Q: What does r²SCAN give for orthorhombic Rh2CuIn3 (Cmmm)?
A: The unit cell volume (Z = 2) is 198.6 Å³.

Task: estimate the B3LYP result for DyFeO3 (Pnma).
Answer: unit cell volume 230.2 Å³, number of atoms in the cell 20 and volume per atom 11.51 Å³

Q: What does rVV10 give for trigonal CaMn2O8 (P-3m1)?
A: The unit cell volume is 159.1 Å³, the number of atoms in the cell is 11 and the volume per atom is 14.46 Å³.

Q: What does r²SCAN give for hexagonal Ba3Bi3CrO3 (P6_3/mmc)?
A: The unit cell volume (20 atoms) is 531.2 Å³.

Q: What does GGA-PBE give for monoclinic Fe3Ir3AsP2 (Pm)?
A: The unit cell volume (Z = 1) is 119.9 Å³.

Q: What does HSE give for hexagonal Ti2NAs (P6_3/mmc)?
A: The unit cell volume is 100.8 Å³ and the number of formula units Z is 2.

Q: What does WC give for tetragonal W2RuNi (P4/mmm)?
A: The unit cell volume (4 atoms) is 55.27 Å³.

Q: What does r2SCAN+rVV10 give for orthorhombic Sr5CaAs4 (Fdd2)?
A: The unit cell volume is 5005 Å³ and the number of formula units Z is 16.

Task: estimate the r²SCAN result for monoclinic TlBa2ReO6 (C2/m).
Answer: unit cell volume 682.0 Å³ and number of atoms in the cell 40

Q: What does r²SCAN give for CsSbF4 (C2)?
A: The unit cell volume (12 atoms) is 264.3 Å³.

Q: What does GGA-PBEsol give for cubic strontium tin oxide (Pm-3m)?
A: The unit cell volume (Z = 1) is 66.69 Å³ and the volume per atom is 13.34 Å³.

Task: estimate the r²SCAN result for TaGa2 (P6222).
Answer: unit cell volume 148.2 Å³ and number of formula units Z 3

Task: estimate the rVV10 result for tetragonal MgYSn2 (P4/mmm).
Answer: unit cell volume 100.5 Å³ and number of formula units Z 1

Q: What does vdW-DF-cx give for trigonal NbTaSTe3 (P3m1)?
A: The unit cell volume is 149.0 Å³ and the number of formula units Z is 1.

Q: What does r²SCAN give for hexagonal Pa14Ni8Cu42Al (P-6)?
A: The unit cell volume is 965.2 Å³, the number of atoms in the cell is 65 and the volume per atom is 14.85 Å³.

Task: estimate the r2SCAN+rVV10 result for monoclinic K3NdSm2Te6 (C2/m).
Answer: unit cell volume 871.4 Å³ and number of atoms in the cell 24

Q: What does r2SCAN+D3(BJ) give for orthorhombic Mo4N3 (Cmmm)?
A: The unit cell volume (14 atoms) is 150.9 Å³ and the volume per atom is 10.78 Å³.

Q: What does r²SCAN give for monoclinic Ba6PtAu2 (P2_1/c)?
A: The unit cell volume is 798.3 Å³ and the number of formula units Z is 2.

Task: estimate the r²SCAN result for Co2Ga2Se2S3 (C2).
Answer: unit cell volume (18 atoms) 383.2 Å³ and volume per atom 21.29 Å³

Task: estimate the rev-vdW-DF2 result for Rb2TeI6 (Fm-3m).
Answer: unit cell volume (Z = 4) 1556 Å³

Q: What does PET-OMat-S+D3(BJ) (machine-learned potential) give for tetragonal AgCuAl2Te4 (I-42m)?
A: The unit cell volume (Z = 2) is 454.0 Å³.

Q: What does PET-OMat-S (machine-learned potential) give for trigonal Ru4Pt (P-3m1)?
A: The unit cell volume is 141.5 Å³ and the number of formula units Z is 2.

Task: estimate the r²SCAN result for orthorhombic Tm2ReB6 (Pbam).
Answer: unit cell volume 376.9 Å³, number of formula units Z 4 and volume per atom 10.47 Å³

Q: What does PET-OMat-S (machine-learned potential) give for RuNi2Si6 (P-3m1)?
A: The unit cell volume (Z = 1) is 125.8 Å³.

Q: What does r²SCAN give for orthorhombic TiNiSi (Pnma)?
A: The unit cell volume (12 atoms) is 155.5 Å³.

Q: What does vdW-DF3-opt2 give for WTa2S5Te (P3m1)?
A: The unit cell volume is 176.1 Å³, the number of atoms in the cell is 9 and the volume per atom is 19.56 Å³.

Q: What does r2SCAN+U give for tetragonal rhodium orthovanadate (P4_3)?
A: The unit cell volume is 247.0 Å³, the number of formula units Z is 4 and the volume per atom is 10.29 Å³.

Task: estimate the HSE result for triclinic Cu2GaAlS4 (P1).
Answer: unit cell volume 302.2 Å³ and number of atoms in the cell 16

Task: estimate the PET-MAD-S 1.6 (machine-learned potential) result for trigonal CdGeNP (P3m1).
Answer: unit cell volume 72.66 Å³, number of atoms in the cell 4 and volume per atom 18.16 Å³

Q: What does r2SCAN+U give for rhombohedral SrCo(SO4)2 (R-3)?
A: The unit cell volume (hexagonal axes, Z = 3) is 423.0 Å³.

Q: What does GGA-PBEsol give for tetragonal SmMnGa (P4/nmm)?
A: The unit cell volume (6 atoms) is 121.2 Å³.

Q: What does SevenNet-0 (machine-learned potential) give for orthorhombic Y2Ir2Zn (Immm)?
A: The unit cell volume is 204.4 Å³ and the number of formula units Z is 2.